We ran hybrid DFT (HSE06) on MgCdSe₂ in Pmc2₁ and found that its cell volume V is 221.2 Å³, its number of formula units Z is 2 and its volume per atom is 27.66 Å³.
We ran r2SCAN+rVV10 on Sn2Si3Ge5 in R3m and found that its conventional cell volume (hexagonal axes) is 717.4 Å³ and its number of formula units Z is 3.
When PaK₂RbI₈ in P2/m is calculated with r2SCAN+rVV10, the cell volume V (Z = 1) is 559.4 Å³.
When InAu₆Sb in I4/mmm is calculated with HISS, the volume of the conventional unit cell is 304.7 Å³ and the number of formula units Z is 2.
We ran PET-OMAD-S (machine-learned potential) on Ba2Ge in Fm-3m and found that its volume of the unit cell (Z = 4) is 496.1 Å³.
We ran HSEsol on In₈As₇PS₃₂ in I4̄ and found that its unit cell volume is 2417 Å³ and its number of atoms in the cell is 96.
We ran r2SCAN+D3(BJ)-ATM on CaSr₃SO₃ in Amm2 and found that its cell volume is 296.7 Å³ and its number of atoms in the cell is 16.
When CdNaCl₃ in R3̄ is calculated with r2SCAN+rVV10, the cell volume (hexagonal axes) is 725.7 Å³, the number of formula units Z is 6 and the volume per atom is 24.19 Å³.
When Li3VS4 in P-43m is calculated with DFT (r2SCAN), the unit-cell volume is 208.6 Å³ and the number of formula units Z is 1.
We ran DFT (PBEsol) on Ir₆RuTi in P4/mmm and found that its unit cell volume (Z = 1) is 112.0 Å³.
We ran DFT (r2SCAN) on RuMgY in P6̄2m and found that its volume of the unit cell (9 atoms) is 182.4 Å³ and its volume per atom is 20.27 Å³.
We ran DFT (r2SCAN) on Ge2MgSe2Te in Immm and found that its conventional cell volume is 282.2 Å³ and its number of formula units Z is 2.